DFT results

1. CsInBr3 in Imm2, no. 44: r2SCAN (remark: without LO-TO splitting) highest-frequency Γ mode without LO–TO splitting 230 1/cm
2. Ba2CuO2Br in R-3m: r2SCAN+rVV10 (remark: without LO-TO splitting) highest-frequency Γ mode without LO–TO splitting 650 1/cm
3. NbMnFeSn in F-43m, no. 216: LDA (remark: without LO-TO splitting) highest-frequency Γ mode without LO–TO splitting 278 1/cm
4. CsYHf2O6 in P-4, no. 81: r2SCAN0 (remark: without LO-TO splitting) highest-frequency Γ mode without LO–TO splitting 748 1/cm
5. Ba3Y(BO3)3 in R-3, no. 148: r2SCAN (remark: without LO-TO splitting) highest-frequency Γ mode without LO–TO splitting 1283 1/cm
6. KRbAl2Se4 in Pm, no. 6, constrained to the KRbAl2S4 lattice: PBEsol (remark: without LO-TO splitting) highest-frequency Γ mode without LO–TO splitting 474 1/cm
7. Sn7Si in R3m, no. 160, -0.75% (11-20) biaxial strain: PBEsol (remark: without LO-TO splitting) highest-frequency Γ mode without LO–TO splitting 312 1/cm
8. Ba3Mn2ZrO9 in P63/mmc, no. 194: r2SCAN+U (remark: without LO-TO splitting) highest-frequency Γ mode without LO–TO splitting 781 1/cm
9. Pb2Sn2SSe3 in Pmm2, no. 25, +1.5% [010] uniaxial strain, lateral dimensions fixed: PET-OMat-S (machine-learned potential) (remark: without LO-TO splitting) highest-frequency Γ mode without LO–TO splitting 184 1/cm
10. Ti2GaAl in Fm-3m, no. 225: MACE-MPA-0 (machine-learned potential) (remark: without LO-TO splitting) highest-frequency Γ mode without LO–TO splitting 251 1/cm
11. CuAl in P6/mmm, no. 191: SOGGA (remark: without LO-TO splitting) highest-frequency Γ mode without LO–TO splitting 364 1/cm
12. La3ZnAlS7 in P63, no. 173: r2SCAN (remark: without LO-TO splitting) highest-frequency Γ mode without LO–TO splitting 470 1/cm